According to r2SCAN with HSE06 band edges, Gd_C in cubic diamond (C) has a number of unpaired spins in the +2 charge state (4f electrons not counted) of 1, a number of unpaired spins in the 0 charge state (4f electrons not counted) of 1 and a number of unpaired spins in the -1 charge state (4f electrons not counted) of 0.00.
At the HSE06 hybrid DFT level, Rh₅Pt in Cmmm, orthorhombic shows a Debye temperature from elastic wave velocities of 460.4 K.
According to r2SCAN+rVV10 with HSE06 band edges, Sb on Te's site in Te2SO7 in Pmn21 (in the growth that favours it most) (remark: further charges may be stable; The perfect crystal gains by a distortion that a defect or a carrier set off in another calculation, so it is probably unstable at 0 K, and these numbers are for the undistorted form) has an E_form at the VBM (q = +1) of -0.85 eV and an E_form at the VBM (q = -1) of 2.27 eV.
At the r2SCAN meta-GGA level, the GdInO₃ (213̄0) surface in P6₃cm, hexagonal (top layer In₀.₅O (out of GdInO₃), then half a plane of O, GdIn₀.₅O (out of GdInO), half a plane of O and GdInO₃ and, on the other side, top layer half a plane of O, then 0.5 In (out of GdInO), half a plane of O, GdIn₀.₅O₂ (out of GdInO₃) and GdInO₃) shows a mean surface energy γ of 1.09 J m-2, an E − E_VBM of occupied surface states of 0.12 eV and an average tensile surface stress (τ11 + τ22)/2 of 0.7 N/m.